Calculated properties

compound  space group  theory  result
SrMgZn2F8  Cmmm  r²SCAN  unit-cell volume 312.8 Å³; number of atoms in the cell 24
NaCu2CaYS4  P-42m  PBEsol  cell volume 206.1 Å³; number of formula units Z 1